Computed values

According to r2SCAN, NiMn2S4 (Fd-3m) has a crystal density of 4.18 g/cm3, an energy relative to competing phases of 3 meV per atom, an E_coh of 4.10 eV atom⁻¹ and an electronic DOS g(E_F) of 0.36 per eV per atom.

At the r2SCAN+rVV10 with HSE06 band edges level, a Li atom occupying a Cd lattice site in ordered Mg0.5Cd0.5Te (Cm, No. 8) (Wyckoff position 2a at (0.5, 0, 0.5), chemical potentials most favourable to the defect) (remark: further charges may be stable) shows a ΔE_f(q = +1) with the Fermi energy at the VBM of 1.31 eV, a ΔE_f(q = 0) with the Fermi energy at the VBM of 1.15 eV and a ΔE_f(q = -1) with the Fermi energy at the VBM of 1.40 eV.

According to M06-HF, Pb2HfO4 (I4/mmm, No. 139) (at a pressure of 12 GPa) has a calculated smallest direct gap of 8.975 eV.

At the r2SCAN level, CrNiSb2 (P-3m1) shows a shear modulus of 49.5 GPa, an E-modulus of 126 GPa, a ν of 0.27, a crystal density of 7.65 g/cm3, a hydrostatic bulk modulus of 90.4 GPa and a Ranganathan–Ostoja-Starzewski anisotropy index of 0.23.